DFT results

compound, space group, case, method, remark, result
Ni2 Pd1 Sc3 Sn3, P-62m, -, r2SCAN, -, quadrupole coupling size (Ni) 8.82 MHz; highest NQR line (Ni) 4.41 MHz; field gradient Vzz (Pd) 7.33 ×10²¹ V/m²; field gradient's asymmetry (Pd) 0.00; quadrupole coupling size (Pd) 117 MHz; highest NQR line (Pd) 35.1 MHz
Bi2 P1 Y3, P-3m1, -, HSE06, -, calculated band gap 0.00 eV
HfTiCo2B6, Amm2, 1 + 1 superlattice, HISS, -, calculated band gap 0.00 eV
C1 Ni2 Ru1 Zn1, P4/mmm, -, r2SCAN, -, states at the Fermi level 0.16 per eV per atom
O9 Sr1 V4, P4/n, -, r2SCAN+U, -, energy above hull 17 meV/atom; density 3.89 g/cm³
"In0.1875Al0.8125As0.625P0.375/CdxMg1−xS (x = 0.3125) heterostructure, pseudomorphic on Ge(110)", -, -, HSE06+SOC, this method failed a lab check: barrier for electrons, electron barrier from the first layer into the second -0.170 eV
P4 Pd4 Ti5, I4/m, -, "r2SCAN+DMFT at 600 K with a fixed double counting, paramagnetic", -, "paramagnet's gap by DMFT 0.0 eV; mass enhancement by DMFT 1.15; electronic heat capacity coefficient γ by DMFT, per formula unit 20.3 mJ/(mol K²); instantaneous local moment by DMFT 1.6 μB; lasting local moment by DMFT 0.13 μB"
Bi1 N1 Sr4 Te1, I4mm, -, HSE06+SOC, -, undoped conductivity over relaxation time (600 K) 0.00031 ×10¹⁸ per Ω m s; undoped conductivity over relaxation time (900 K) 0.012 ×10¹⁸ per Ω m s
A15 Mo3Ge, Pm-3n, "(100) facet, outermost layer a half-occupied layer of Mo, subsurface Mo2Ge", r2SCAN, -, tensile surface stress averaged over directions 2.3 N/m
Ba1 Cl9 Cs3 Pb2, P-3m1, -, r2SCAN+rVV10, -, "electrons per atom (filled shells, Pb 6p) 1.3; electrons per atom (filled shells, Cl 3p) 5.7; band centre from the valence band top (filled shells, Cl 3p) -2.16 eV"
YTi3N4, P63/mmc, -, PBEsol, -, bulk modulus 258 GPa
Cl6 Sc1 V1, C2/c, -, r2SCAN+U+rVV10 shifted to the HSE06 gap, -, refractive index at 589 nm (along c) 1.89; refractive index at 589 nm (along a) 1.95; refractive index at 589 nm (along b) 1.95
Co1 Li3 Mn1 O6, C2, -, r2SCAN+U, -, site moments (Co) -1.53 μB; site moments (Mn) 2.55 μB
In1 Sn3 Y4, Pmm2, -, r2SCAN, -, interband ε2 (0.5 eV) 27; interband ε2 (0.75 eV) 27; interband ε2 (1 eV) 17; interband ε2 (1.25 eV) 13; interband ε2 (1.5 eV) 13; interband ε2 (2 eV) 15
Al1 Ga2 In1 P4, P-4m2, -, HSE06, -, calculated smallest direct gap 2.178 eV
Ge1 Mn2 Ru4 Si1, P4/mmm, -, SevenNet-0 (machine-learned potential), -, lowest optical phonon at the zone centre (negative if imaginary) 63.95 cm⁻¹
As4 Cd1 Ge2 Zn1, I-4, -, HSE06+SOC, -, "undoped conductivity over relaxation time (a, 600 K) 0.0033 ×10¹⁸ per Ω m s; undoped conductivity over relaxation time (a, 900 K) 0.058 ×10¹⁸ per Ω m s; undoped conductivity over relaxation time (c, 600 K) 0.0035 ×10¹⁸ per Ω m s; undoped conductivity over relaxation time (c, 900 K) 0.061 ×10¹⁸ per Ω m s"
ZnAu2(CN)8·8H2O, P-1, electrons, HSE06+SOC, -, Seebeck coefficient at 600 K (doping 1e+18 per cm³) -711 μV/K; Seebeck coefficient at 600 K (doping 1e+19 per cm³) -512 μV/K; Seebeck coefficient at 600 K (doping 1e+20 per cm³) -313 μV/K; Seebeck coefficient at 600 K (doping 1e+21 per cm³) -106 μV/K
ScWFe4, F-43m, -, r2SCAN, -, magnetisation 1.13 T; spin polarisation at Fermi level 21 %
Ca2 Mn1 N3, P-1, -, r2SCAN, -, energy above hull 0.0 meV/atom; cohesive energy 4.61 eV/atom; density 3.66 g/cm³
ZrFeGa5, P4/mmm, -, r2SCAN, -, bulk modulus 106 GPa
C32H24N2O14Rh2, P-1, -, r2SCAN+rVV10, -, gap slope with pressure -89.2 meV/GPa; calculated gap slope with log volume 0.91 eV; calculated least direct gap slope with log volume 0.91 eV; log moment slope with log volume 0.00; hydrostatic bulk modulus 10.2 GPa
C2 N4 Th1, R-3, -, r2SCAN, -, magnetic moment 0.00 μB/atom
Ba1 In2 Sn2, I4/mmm, -, r2SCAN, -, calculated band gap with spin-orbit coupling 0.00 eV